Simulation summary

Q: What does r²SCANh give for ordered Ga0.5Al0.25In0.25P0.25As0.75 (Pm) (3 + 3 superlattice)?
A: The calculated band gap is 1.4 eV.

Task: estimate the r²SCAN result for Cu3 Mg1 Zn9 (C2/m).
Answer: E_form -0.1 eV per atom

Q: What does HSE give for HfZr2Ni4Bi4 (I-42m)?
A: The calculated direct band gap is 1.24 eV, the calculated band gap including spin-orbit coupling is 0.53 eV and the calculated direct gap Eg,dir with spin-orbit coupling included is 1.01 eV.

Q: What does r²SCAN+SOC give for Sr2Pd3ZnGe4 (P-4m2) (+0.5% uniaxial strain along [001])?
A: The average volume per atom is 20 Å³ per atom.